DFT results

When KCuPu2S4 (Cmcm) is calculated with r²SCAN, the net magnetization is 0.00 μB per atom.
When LaTiGe (I4/mmm) is calculated with r²SCAN, the net magnetization is 0.68 μB per atom.
When Mn2ZnIn (P4/mmm) is calculated with r²SCAN, the net magnetization is 0.00 μB per atom.
Experiment gives Fe0.7Ni0.3 (alloy, fcc, Fm-3m) a saturation moment per atom of 1.16 μB (powder, 5 K, 5 μm single-crystal particles, magnetization curve extrapolation). When Fe7Ni3 (C2/m) is calculated with r²SCAN, the net magnetization is 2.21 μB per atom.
When IrPt4Cu9Ga2 (Cmmm) is calculated with r2SCAN+rVV10, the net magnetization is 0.00 μB per atom.
When Li18Cd11In2Sn9S39 (P1) is calculated with r²SCAN, the net magnetization is 0.00 μB per atom.
When Ni2Cu7 (Immm) (fixed Ag2Cu7 cell) is calculated with optPBE-vdW, the net magnetization is 0.07 μB per atom.
When Fe3O2F4 (Pm) is calculated with r2SCAN+U, the net magnetization is 0.11 μB per atom.
When Ni2Fe2Co2Pd (Pm) (ordering with Pm symmetry, 46% of pairs unlike) is calculated with HSE06, the net magnetization is 1.74 μB per atom.
When Co3Rh2 (C2/m) is calculated with r²SCAN, the net magnetization is 1.57 μB per atom.
When FeZrI6 (P-31c) is calculated with r2SCAN+rVV10, the net magnetization is 0.00 μB per atom.
When PbVO3 (P21/m) (AFM, alternating (010) planes) is calculated with r²SCAN, the net magnetization is 0.00 μB per atom.
When Ag2Cr2RhS6 (C2/m) is calculated with r²SCAN, the net magnetization is 0.45 μB per atom.
We ran r²SCAN on Zr2Co2Si (C2/c) and found that its net magnetization is 0.00 μB per atom.
When Pd5SnTe2 (I4/mmm) is calculated with r²SCAN, the net magnetization is 0.00 μB per atom.
We ran r²SCAN on Co5GaAl4 (P4/mmm) and found that its net magnetization is 0.00 μB per atom.